Calculated properties

r²SCAN+rVV10 run on Cd1 Se4 Zn3 [P4̄m2] finished: maximum phonon frequency = 243 cm⁻¹, maximum longitudinal phonon frequency at the Gamma point = 243 cm⁻¹, average phonon frequency ⟨ω⟩ = 148 cm⁻¹, equivalent Debye temperature for the first phonon frequency moment = 283 K, largest phonon DOS gap = 0 cm⁻¹, zero-point energy correction = 27.4 meV/atom
r²SCAN run on Lu2 O4 Sr1 [Fd3̄m] finished: maximum phonon frequency = 592 cm⁻¹, average phonon frequency ⟨ω⟩ = 288 cm⁻¹, equivalent Debye temperature for the first phonon frequency moment = 553 K, largest phonon DOS gap = 47 cm⁻¹, zero-point energy correction = 53.6 meV/atom, specific heat cv at 298 K = 0.289 kJ/(kg K)